Simulation summary

| compound | space group | method | orbital moment of the most magnetic atom in r2SCAN [μB] |
|---|---|---|---|
| FeCo2 | P4/mmm | r²SCAN with spin-orbit coupling in second variation | 0.046 |